Calculated properties

crystal  space group  system  theory  remark  surface electron affinity [eV]  experiment
monoclinic Na3O4Sb(010) surface  P2/c  terminated by Na over Na and 2 O, from the bulk band edges  r2SCAN meta-GGA  -  1.88  -
alpha-N4Si3(0001) surface  -  terminated by 3 N over 3 Si, from the bulk band edges  r2SCAN meta-GGA  -  1.83  N4Si3 (amorphous): surface electron affinity 2.1 eV
monoclinic AgO4SrV(001) surface  P2_1/m  terminated by O over Ag and V, from the bulk band edges  HSE06 hybrid DFT  -  3.47  -
orthorhombic Ag3S4Sb(010) surface  Pmn2_1  terminated by 2 S over 2 Ag, from the bulk band edges  HSE06 hybrid DFT  -  5.02  -
β-FeP4(001) surface  C2/c  terminated by P over P and Fe, from the bulk band edges  HSE06 hybrid DFT  -  4.51  -
rhombohedral Ga4HgSb4Te(11-20) surface  R3m  terminated by Ga4HgSb4Te over Ga4HgSb4Te, from the bulk band edges  HSE06 hybrid DFT  -  4.24  -
Ba9Ge4O  I4/m  (100) surface, ending in BaO over Ge, from the bulk band edges  HSE06 hybrid DFT  -  1.96  -
tetragonal La2O5Pd2(101) surface  P4_2/m  8.5 Å film  HSE06 hybrid DFT  -  3.27  -
orthorhombic Ga2InP2Sb(100) surface  Imm2  8.1 Å film  r2SCAN meta-GGA  -  3.92  -
alpha-Sn(311) surface  -  7.9 Å film, hydrogen-capped  HSE06 hybrid DFT  -  3.63  -
hexagonal BiK2Rb(11-20) surface  P-6m2  12.4 Å film  r²SCAN+D4  -  2.28  -
trigonal CrO6TbTe(10-10) surface  P-31c  terminated by Cr (out of CrTe) over half a layer of O, half a layer of O, Te (out of CrTe) and Tb2O4, from the bulk band edges  r²SCAN+U  4f levels left out  2.69  -